Formula & Symmetry & Theory & Result \\
\hline
triclinic Cu$_{13}$Pd$_2$ & P$\bar{1}$, no. 2 & DFT (r2SCAN) & hull distance 13 meV/atom; cohesive energy of the solid 3.96 eV atom⁻¹; density of states at the Fermi energy 0.32 per eV per atom; unenhanced Sommerfeld coefficient γ 11.4 mJ/(mol K²); density ρ 9.62 g/cm³ \\
monoclinic CoNi$_2$Mn$_2$ & Cm, no. 8 & PBEsol+DMFT & Sommerfeld coefficient γ 51.40 mJ/(mol K²) \\
cubic AuCu$_4$Y & F$\bar{4}$3m, no. 216 & DFT (r2SCAN) & hull distance 0.0 meV/atom; cohesive energy of the solid 4.20 eV atom⁻¹; density of states at the Fermi energy 0.55 per eV per atom; unenhanced Sommerfeld coefficient γ 7.80 mJ/(mol K²); density ρ 10.16 g/cm³; formation energy E$_f$ calculated with spin–orbit coupling (SOC) -0.353 eV atom⁻¹ \\
monoclinic Zn$_2$Gd$_2$O$_5$ & Pm, no. 6 & PET-OMat, harmonic, on a structure that the potential relaxed and DFT didn't & edge ratio ν$_{high}$/ν$_{low}$ of the lowest-lying vibrational band gap predicted by an ML potential (1 for a gapless spectrum) 1; MLIP zero-point energy E$_{ZPE}$ 51.8 meV/atom; S$_{vib}$ (298 K, MLIP) 222.3 J/(mol K) \\
monoclinic Sn$_2$Be$_2$AsP$_3$ & C2, no. 5 & DFT (r2SCAN) & C$_V$ at 50 K 34.4 J/(mol K); C$_V$ at 100 K 79.2 J/(mol K); C$_V$ at 200 K 138.4 J/(mol K); C$_V$ at 298 K 165.6 J/(mol K); C$_V$ at 600 K 189.6 J/(mol K); C$_V$ at 1000 K 196.0 J/(mol K) \\
triclinic tribarium tungstate (Ba3WO6) & P$\bar{1}$, no. 2 & DFT (r2SCAN) & S$_{vib}$(50 K) 38 J/(mol K); S$_{vib}$(100 K) 102 J/(mol K); S$_{vib}$(200 K) 206 J/(mol K); S$_{vib}$(298 K) 283 J/(mol K); S$_{vib}$(600 K) 441 J/(mol K); S$_{vib}$(1000 K) 564 J/(mol K) \\
cubic sodium thioantimonite (Na3SbS3) & P2$_1$3, no. 198 & DFT (r2SCAN) & C$_V$ at 50 K 60.9 J/(mol K); C$_V$ at 100 K 116.9 J/(mol K); C$_V$ at 200 K 154.7 J/(mol K); C$_V$ at 298 K 164.5 J/(mol K); C$_V$ at 600 K 172.2 J/(mol K); C$_V$ at 1000 K 173.6 J/(mol K) \\
rhombohedral Gd$_4$Ca$_3$O$_9$ & R3, no. 146 & DFT (r2SCAN) & S$_{vib}$(50 K) 37 J/(mol K); S$_{vib}$(100 K) 118 J/(mol K); S$_{vib}$(200 K) 278 J/(mol K); S$_{vib}$(298 K) 403 J/(mol K); S$_{vib}$(600 K) 658 J/(mol K); S$_{vib}$(1000 K) 856 J/(mol K) \\
orthorhombic Ag$_2$Pd$_2$Ca$_3$ & Cmmm, no. 65 & DFT (r2SCAN) & hull distance 71 meV/atom; cohesive energy of the solid 3.34 eV atom⁻¹; density of states at the Fermi energy 0.42 per eV per atom; unenhanced Sommerfeld coefficient γ 7.00 mJ/(mol K²); density ρ 5.61 g/cm³ \\
Lu4Zr3O12 & P1 & DFT (r2SCAN) & C$_V$ at 50 K 61 J/(mol K); C$_V$ at 100 K 156 J/(mol K); C$_V$ at 200 K 298 J/(mol K); C$_V$ at 298 K 370 J/(mol K); C$_V$ at 600 K 443 J/(mol K); C$_V$ at 1000 K 462 J/(mol K) \\
Ru2WO7 & P21 & PET-OMat, harmonic, at constant volume, on a structure that the potential relaxed and DFT didn't & harmonic phonon heat capacity at 298 K calculated with a machine-learned potential 184 J/(mol K) \\
triclinic TiZrCa$_2$Si$_2$O$_{10}$ & P$\bar{1}$, no. 2 & r²SCAN, quasi-harmonic to first order, at constant pressure, with the electrons' part, if any & heat capacity at constant pressure at 300 K (r2SCAN) 283 J/(mol K) \\
La8Ir3Pt2 & P-1 & DFT (r2SCAN) & hull distance 45 meV/atom; cohesive energy of the solid 5.76 eV atom⁻¹; density of states at the Fermi energy 0.76 per eV per atom; unenhanced Sommerfeld coefficient γ 23.3 mJ/(mol K²); density ρ 8.65 g/cm³; formation energy E$_f$ calculated with spin–orbit coupling (SOC) -0.793 eV atom⁻¹ \\
hexagonal Mn$_2$Ti$_3$Ge$_3$ & P6$_3$/mcm, no. 193 & DFT (r2SCAN) & hull distance 83 meV/atom; cohesive energy of the solid 4.54 eV atom⁻¹; density of states at the Fermi energy 0.36 per eV per atom; unenhanced Sommerfeld coefficient γ 6.88 mJ/(mol K²); density ρ 6.45 g/cm³ \\
MnIr4 & I4/m & DFT (r2SCAN) & hull distance 17 meV/atom; cohesive energy of the solid 6.54 eV atom⁻¹; density of states at the Fermi energy 0.77 per eV per atom; unenhanced Sommerfeld coefficient γ 9.05 mJ/(mol K²); density ρ 19.52 g/cm³; formation energy E$_f$ calculated with spin–orbit coupling (SOC) -0.197 eV atom⁻¹ \\
tetragonal AlNbHf$_2$ & P4/mmm, no. 123 & r²SCAN, harmonic, at constant volume & harmonic heat capacity C$_V$ at 298 K (r2SCAN) 94.4 J/(mol K) \\